Calculated properties

formula  symmetry  system  theory  remark  result
ordered ZnGe0.5Si0.5N2  I-4  point defect Vac_N  r²SCAN with HSE06 band edges  -  number of unpaired electrons (q = +3) 0.00; number of unpaired electrons (q = +2) 1; number of unpaired electrons (q = +1) 0.00; number of unpaired electrons (q = 0) 1; number of unpaired electrons (q = -1) 0.00
delafossite copper scandium oxide  R-3m  point defect H_i  r²SCAN with HSE06 band edges  -  number of unpaired electrons (q = +1) 0.00; number of unpaired electrons (q = 0) 1; number of unpaired electrons (q = -1) 0.00
ordered MgSe0.5S0.5  R-3m  point defect Vac_Se  r²SCAN with HSE06 band edges  further charges may be stable  number of unpaired electrons (q = +2) 0.00; number of unpaired electrons (q = +1) 1; number of unpaired electrons (q = 0) 0.00
delafossite silver gallium oxide  R-3m  point defect N_O  r²SCAN with HSE06 band edges  further charges may be stable  number of unpaired electrons (q = 0) 1; number of unpaired electrons (q = -1) 0.00
cesium gallium selenide CsGaSe3  P21/c  point defect As_Se, atomic position 4e: 0.05, 0.68, 0.86  r²SCAN+rVV10 with HSE06 band edges  -  number of unpaired electrons (q = +1) 0.00; number of unpaired electrons (q = 0) 1; number of unpaired electrons (q = -1) 0.00
beta-thallium tellurite  -  point defect O_i  r²SCAN+rVV10 with HSE06 band edges  further charges may be stable  number of unpaired electrons (q = +2) 0.00; number of unpaired electrons (q = 0) 0.00; number of unpaired electrons (q = -1) 1; number of unpaired electrons (q = -2) 0.00
PtN2  Pa-3  interstitial H  r²SCAN with HSE06 band edges  -  number of unpaired electrons (q = +1) 0.00; number of unpaired electrons (q = 0) 1; number of unpaired electrons (q = -1) 0.00
strontium tin vanadium oxide SrSnV2O8  C2/c  point defect Sn_V  r²SCAN with HSE06 band edges  -  number of unpaired electrons (q = +2) 1; number of unpaired electrons (q = +1) 0.00; number of unpaired electrons (q = 0) 1; number of unpaired electrons (q = -1) 0.00